* Ti3Co2Si3 [Cmcm], -1.2% uniaxial strain along [010]: r2SCAN electronic density of states near the Fermi level (within about 0.4 eV) 0.741 states/eV per atom, energy relative to the unstrained structure 1.501 meV atom⁻¹, uniaxial stress (+ tensile, − compressive) -2.641 GPa
* Rb3NiO2 [P42/mnm, #136], cobalt dopant on a nickel site, 1 out of 4: PBEsol electronic density of states near the Fermi level (within about 0.4 eV) 0.417 states/eV per atom, spin polarisation near the Fermi level -98.31 %, net spin magnetisation per cell 5 Bohr magnetons, largest local spin magnetic moment μ_spin 1.652 Bohr magnetons